| compound | space group | method | remark | result |
|---|---|---|---|---|
| SrCsF3 | #221 | DFT-PBEsol | - | volume of the conventional unit cell 106.2 Å³; number of atoms in the cell 5 |
| AlAsO4 | #4 | MACE-MPA-0 (machine-learned potential) | - | cell volume V (12 atoms) 213.6 Å³; volume per atom 17.80 Å³ |
| GaTlSeTe | #5 | DFT-PBE | - | cell volume 500.1 Å³; number of atoms in the cell 16 |
| Ga3NP2 | #156 | DFT-r2SCAN | - | unit cell volume 103.3 Å³; number of atoms in the cell 6; volume per atom 17.21 Å³ |
| LaAcCrS4 | I4mm | r2SCAN+rVV10 | - | conventional cell volume (Z = 2) 322.4 Å³; volume per atom 23.03 Å³ |
| Ga2InYN4 | #156 | DFT (LDA) | - | unit cell volume 108.9 Å³; number of formula units Z 1; volume per atom 13.61 Å³ |
| Al2SnTe | I-42d | TM | - | unit cell volume 474.2 Å³; number of formula units Z 4 |
| AgCuNi12Ir2 | #65 | MACE-MPA-0 (machine-learned potential) | - | volume of the unit cell 381.9 Å³; number of formula units Z 2; volume per atom 11.93 Å³ |
| PtCs2C2 | #164 | CHGNet 0.3.0 (machine-learned potential) | - | unit cell volume 155.6 Å³; number of formula units Z 1 |
| ScSbSeTe2 | #12 | r2SCAN+D3(BJ) | - | cell volume 601.0 Å³; number of formula units Z 4 |
| SrCa3Sb4S8F4 | P1 | r2SCAN+rVV10 | - | cell volume V 424.6 Å³; number of formula units Z 1; volume per atom 21.23 Å³ |
| BiKS2 | #12 | DFT-r2SCAN | - | cell volume (Z = 6) 641.8 Å³; volume per atom 26.74 Å³ |
| Hg3Te2I2 | #199 | r2SCAN+rVV10 | - | unit cell volume (Z = 4) 997.1 Å³ |
| cubic ZrBaO3 | #221 | DFT-PBE | - | cell volume (Z = 1) 76.30 Å³ |
| Ba2SiTe4 | #11 | r2SCAN+rVV10 | - | volume of the conventional unit cell (14 atoms) 519.3 Å³ |
| Co3Mn | #194 | DFT-r2SCAN | - | unit-cell volume 92.34 Å³; number of formula units Z 2 |
| HgZnTe2 | Pna21 | r2SCAN+rVV10 | - | unit cell volume 499.0 Å³; number of formula units Z 4; volume per atom 31.18 Å³ |
| Au2PtMgO4 | #12 | DFT-HSE06 | - | unit-cell volume 204.2 Å³; number of atoms in the cell 16 |
| GeSn4C | Cm | PET-OMAD-S (machine-learned potential) | - | volume of the conventional unit cell 302.7 Å³; number of formula units Z 2; volume per atom 25.23 Å³ |
| Ba4Cl5F3 | #215 | DFT (LDA) | - | unit-cell volume 318.6 Å³; number of atoms in the cell 12 |
| V3Ge2Sn | #156 | DFT-PBEsol | doubtful | cell volume 224.8 Å³; number of atoms in the cell 12; volume per atom 18.73 Å³ |
| Al2PAs | R-3m | GFN1-xTB (tight binding) | - | volume of the conventional unit cell (hexagonal axes) 201.6 Å³; number of formula units Z 3; volume per atom 16.80 Å³ |
| Cr2PdRb2Te2Se2 | #42 | r2SCAN+rVV10 | - | volume of the conventional unit cell 1050 Å³; number of formula units Z 4 |
| AlAuLa | #187 | DFT-r2SCAN | - | volume of the unit cell (6 atoms) 144.8 Å³ |
| CdPbSeTe | #156 | WC | - | cell volume V 140.2 Å³; number of atoms in the cell 4; volume per atom 35.05 Å³ |
| Ti3Si | #194 | DFT-r2SCAN | - | conventional cell volume (8 atoms) 123.6 Å³ |
| C4H14Br2CoN2O6 | #14 | DFT-r2SCAN | - | volume of the conventional unit cell (Z = 2) 629.5 Å³ |
| SnZrBa2O6 | #225 | DFT (LDA) | - | unit cell volume 556.4 Å³; number of atoms in the cell 40 |
| Mn5B2 | #15 | DFT-r2SCAN | doubtful | unit cell volume 298.9 Å³; number of formula units Z 4 |
| CsYCdSe3 | Cmcm | DFT-PBE | - | volume of the unit cell 788.8 Å³; number of atoms in the cell 24; volume per atom 32.87 Å³ |
| TiSeCl | Pmmn | rev-vdW-DF2 | - | unit-cell volume (6 atoms) 126.3 Å³ |
| GaIn2Sc5N8 | #8 | DFT-PBEsol | - | cell volume V 363.1 Å³; number of formula units Z 2 |